First-principles data

SrSmCrRuO6 [P21] was studied in r²SCAN, where its unit cell volume equals 234.0 Å³ and its number of formula units Z equals 2.
GaB3N3As [P3m1] was studied in PET-OMAD-S (machine-learned potential), where its unit cell volume equals 72.71 Å³ and its number of formula units Z equals 1.
Within PET-MAD-S 1.6 (machine-learned potential), Ga₂Zr₅C₃ [No. 166] is found to have a unit cell volume (hexagonal axes) of 487.3 Å³, a number of atoms in the cell of 30 and a volume per atom of 16.24 Å³.
ZnKN₃O₆ [No. 146] was studied in SevenNet-l3i5 (machine-learned potential), where its unit cell volume (hexagonal axes, 33 atoms) equals 432.6 Å³ and its volume per atom equals 13.11 Å³.